Cd0.5625Zn0.4375S/GaAs heterojunction, strained to Ge (110) / HSE06+SOC / valence band offset ΔEv (positive if lower in GaAs): -1.520 eV / calculated energy gap of Cd0.5625Zn0.4375S: 2.505 eV / calculated energy gap of GaAs: 1.306 eV
ZrCuAgZn (F-43m) / r²SCAN / ε1 at 633 nm: -0.45 / imaginary part of the dielectric constant at a wavelength of 633 nm: 13
K2Pb2Ge2O7 (P-3), p-type carriers / r2SCAN+SOC / peak relaxation-time-normalized power factor at 300 K: 10 ×10¹⁰ W/(m K² s) / peak relaxation-time-normalized power factor at 600 K: 16 ×10¹⁰ W/(m K² s) / peak relaxation-time-normalized power factor at 900 K: 17 ×10¹⁰ W/(m K² s)
NaCaPuCl6 (P-31c) / r2SCAN+rVV10 / calculated direct gap Eg^dir: 1.13 eV / calculated SOC-corrected band gap: 0.99 eV
CsRb4CuO2Se (P4/mmm) / r2SCAN+rVV10 / convex hull distance ΔE_hull: 5 meV/atom / cohesion energy: 3.06 eV per atom / theoretical density: 3.80 g/cm³
Mg3Sc2Rh (P4/mmm) / r²SCAN / theoretical density: 3.518 g/cm³ / average nearest-neighbor distance ⟨dNN⟩: 2.943 angstrom / unit-cell edge length a: 3.219 angstrom / unit-cell parameter c: 12.10 angstrom / average Rh-site bond length (8 nearest neighbors): 2.776 angstrom
Mn2FeSn3 (Cmmm) / r²SCAN (remark: doubtful) / polycrystalline shear modulus in the Voigt-Reuss-Hill approximation: 48.53 GPa / Young's modulus (Voigt–Reuss–Hill average): 111.0 GPa / polycrystalline Poisson's ratio ν (Hill average): 0.144 / vL (polycrystal): 3.969 km s⁻¹ / shear sound speed (polycrystalline): 2.560 km s⁻¹ / Debye temperature from elastic constants: 310.8 K
YSc4Hf (Amm2) / r²SCAN / DOS(EF) (with SOC): 1.19 per eV per atom / cohesive energy per atom with spin-orbit coupling (SOC): 4.30 eV per atom